r²SCAN+SOC predicts that CdLaSbO in P4/nmm has a valence spin splitting of 0.00 meV, a valence spin splitting coefficient α of 0.00 eV Å, a conduction spin splitting of 0.00 meV and a conduction spin splitting coefficient α of 0.00 eV Å.
r2SCAN meta-GGA gives Ga3AlO6 in Cm a volume of 10.2 Å³ per atom.
r²SCAN+rVV10 predicts that a bilayer with WTeS on top of WSTe (remark: unreliable, as it has next to no gap) has a binding energy of 18.5 meV/Å² and a spacing of 3.64 Å.
r²SCAN+rVV10 predicts that EuN2H14B2 in Pbcn has an electron mass within layers of 0.66 m_e, an electron density of states mass of 0.45 m_e, an effective density of conduction states at 300 K of 7.5e+18 per cm³, a distance to the next conduction band of its spin of 0.32 eV, a distance to the conduction bottom of the other spin of 0.11 eV and a hole density of states mass of 22 m_e.
HSE06 hybrid DFT gives Tc2NaCs3O8 in C2/m a calculated least direct gap of 1.86 eV.
r2SCAN meta-GGA predicts that Sn4Cu3NiLa2 in P-4m2 has a permittivity at 633 nm (ε1) of -1.2 and a permittivity at 633 nm (ε2) of 18.
r²SCAN with HSE06 band edges predicts that N on O's site in SrGeTeO6 in P312 has a unpaired electrons (charge +3) of 0.00, a unpaired electrons (charge +2) of 1, a unpaired electrons (charge +1) of 0.00, a unpaired electrons (charge 0) of 1 and a unpaired electrons (charge -1) of 0.00.
r²SCAN with HSE06 band edges gives La on Ba's site in BaSn2O3 in C2/c (remark: further charges may be stable) a unpaired electrons (charge +1) of 0.00 and a unpaired electrons (charge 0) of 1.
r²SCAN+U+rVV10 predicts that ilmenite-type zinc metatitanate has a bulk modulus of 199 GPa.
HSE06 hybrid DFT predicts that the Al3InN2As2 (11-20) surface in P3m1 (film thickness 5.5 Å) has a calculated smallest direct gap of 1.454 eV.
r²SCAN shifted to the HSE06 gap predicts that kusachiite (copper bismuth oxide) has a refractive index at long wavelengths of 2.26, an electronic permittivity of 5.11, a refractive index at 589 nm of 2.35, a birefringence at long wavelengths of 0.065, a birefringence at 589 nm of 0.093 and a Abbe number of 17.
r2SCAN meta-GGA gives the CsCl-type RhY (110) surface a surface energy of 1.41 J/m².
r²SCAN+rVV10 gives ZnBaCl4 in Pnna a mean phonon frequency (Ba) of 84 cm-1, a mean phonon frequency (Zn) of 152 cm-1 and a mean phonon frequency (Cl) of 159 cm-1.
r²SCAN+rVV10 and r²SCAN gives Ga2InSb3 in Cc a mean longitudinal polar phonon of 26 meV.
DFT (PBEsol) gives Ga3B2As4Sb in Cm a lowest optical phonon at the zone centre (negative if imaginary) of 38.25 cm⁻¹.
r2SCAN meta-GGA predicts that Ru2Ba2Ge2C in C2/m has a states at the Fermi level of 0.32 per eV per atom.